PtSrGeSi2 in I4mm by r²SCAN (remark: metallic, and in good metals electrons carry most of the heat) => bulk over shear modulus 1.91, longitudinal sound speed 4.83 km/s, transverse sound speed 2.68 km/s, mean sound speed 2.99 km/s, Debye temperature 332 K, minimum lattice thermal conductivity 0.79 W/(m K)
AlIr2TiLa in I-4m2 by r²SCAN => reflectance (450 nm) 52 %, reflectance (550 nm) 50 %, reflectance (633 nm) 47 %, reflectance (650 nm) 48 %
Sc2Hf2BiSb in I4mm by r²SCAN => colour CIELAB (L*) 69, colour CIELAB (a*) 9, colour CIELAB (b*) 1, colour CIELAB (C*) 9
ZnTe, -1.5% biaxial strain in the (001) plane by DD-RSH-CAM => calculated smallest direct gap 2.640 eV; vs expt.: unstrained ZnTe (F-43m): band gap 2.3 eV (bulk)